{"compound": "B20 PtAl", "space_group": "#198", "method": "DFT-r2SCAN", "unit cell volume (Z = 4) [Å³]": 116.1}